DFT results

With r2SCAN meta-GGA, we obtain for monoclinic Li2Sr4Al2Ta2ON8 in P2_1/c a single-crystal elastic constant C44 of 64.9 GPa, a single-crystal elastic constant C55 of 44.7 GPa, a single-crystal elastic constant C66 of 56.8 GPa, a single-crystal elastic constant C15 of 24.4 GPa, a single-crystal elastic constant C25 of 2.0 GPa and a single-crystal elastic constant C35 of 20.7 GPa.
Calculations on Y2Pt3GaAl4 in P-4m2 with r2SCAN meta-GGA yield an Y 4d PDOS at E_F (states/eV/Y atom) of 0.97, a Pt 5d PDOS at E_F (states/eV/Pt atom) of 0.27, a Ga 4s PDOS at E_F (states/eV/Ga atom) of 0.045, a Ga 4p PDOS at E_F (states/eV/Ga atom) of 0.26 and an Al 3p PDOS at E_F (states/eV/Al atom) of 0.50.
With r2SCAN meta-GGA, we obtain for monoclinic Sr3BiO6 (strontium bismuth oxide) in P2_1/c a formation energy per atom of -2.2 eV atom⁻¹.
Calculations on La2CuTiS5 in Cmc21 with r2SCAN meta-GGA yield a DOS-weighted average of E − E_VBM over occupied Ti 3d states of -2.44 eV, a number of 3p electrons per sulfur atom in filled states of 4.7 and a DOS-weighted average of E − E_VBM over occupied S 3p states of -3.55 eV.
Calculations on Ba2Y2AsP in Imma (on the lattice of Ba2Sc2AsP) with r2SCAN meta-GGA yield a lowest zone-centre optic mode frequency (negative when imaginary) of -74.77 cm⁻¹.
Calculations on hexagonal AcP (actinium phosphide) in P6_3/mmc with r2SCAN meta-GGA yield an average volume per atom of 32 Å^3/atom.
With r2SCAN+rVV10 with HSE06 band edges, we obtain for a Nb_Sn center in tetragonal ZnSnSb2 (zinc tin antimonide) in I-42d a (−/0) level relative to the valence band maximum of 0.20 eV and a (−/0) level's depth below the conduction band minimum of 0.37 eV.
Calculations on LaF3 in P63/mmc with r2SCAN meta-GGA yield a B_0 of 122 GPa. In the lab, LaF3 (P-3c1) shows a bulk modulus of 100 GPa.
Calculations on trigonal SrAl2C2 (strontium aluminum carbide) in P-3m1 with r2SCAN meta-GGA yield a calculated E_g (direct) of 1.670 eV.
Calculations on rhombohedral Ni6ZnAl8 intermetallic in R-3 with r2SCAN meta-GGA yield a λ_dip (reflectance) of 430 nm and a R at the reflectance dip of 36 %.
Calculations on ZnIn2SeS3 in P1 with r2SCAN+rVV10 and r2SCAN yield a maximum longitudinal piezoelectric stress coefficient of 0.37 C/m², a longitudinal d_max of 5.6 pC/N, a highest piezoelectric d constant for shear deformation of 10.4 pC/N, a magnitude of the hydrostatic piezoelectric coefficient d_h of 0.2 pC/N, a largest longitudinal open-circuit electric field per unit uniaxial stress of 67.8 mV m/N and a maximum thickness-mode electromechanical coupling coefficient k_t² of 1.9 %.
Calculations on the interface between Ta2Ni and AlGaN2(0001) with r2SCAN meta-GGA yield an interfacial energy σ of 1.06 J/m².
Calculations on trigonal La2Ga6Sn intermetallic in P-3m1 with r2SCAN meta-GGA yield an EFG tensor eigenvalue V_zz for La of -1.65 ×10²¹ V/m², a η_Q(La) of 0.00, a magnitude of e²qQ/h at the La site of 8.21 MHz, a highest-frequency La NQR line of 1.76 MHz, an EFG tensor eigenvalue V_zz for Ga of 5.18 ×10²¹ V/m² and a η_Q(Ga) of 0.68.
Calculations on trigonal TlCaInCl6 (thallium calcium indium chloride) in P-31c with r2SCAN+rVV10 yield a number of 6s electrons per thallium atom in filled states of 2.0, a DOS-weighted average of E − E_VBM over occupied Tl 6s states of -2.59 eV, a number of 6p electrons per thallium atom in filled states of 0.7, a number of 5s electrons per indium atom in filled states of 0.8, a DOS-weighted average of E − E_VBM over occupied In 5s states of -6.48 eV and a number of 5p electrons per indium atom in filled states of 1.4.
Calculations on orthorhombic SrAuAl2 intermetallic in Cmcm with r2SCAN meta-GGA yield an EFG tensor eigenvalue V_zz for Sr of 6.62 ×10²¹ V/m², a η_Q(Sr) of 0.92, a magnitude of e²qQ/h at the Sr site of 48.8 MHz, a highest-frequency Sr NQR line of 7.55 MHz, an EFG tensor eigenvalue V_zz for Al of 2.09 ×10²¹ V/m² and a η_Q(Al) of 0.12.
With r2SCAN meta-GGA, we obtain for orthorhombic Sc2CoPtGa4 intermetallic in Amm2 a number of 3d electrons per scandium atom in filled states of 1.8, a barycentre of the filled part of the Sc 3d band referenced to the Fermi energy of -2.06 eV, a number of 3d electrons per cobalt atom in filled states of 8.0, a barycentre of the filled part of the Co 3d band referenced to the Fermi energy of -1.41 eV, a number of 5d electrons per platinum atom in filled states of 8.9 and a barycentre of the filled part of the Pt 5d band referenced to the Fermi energy of -4.09 eV.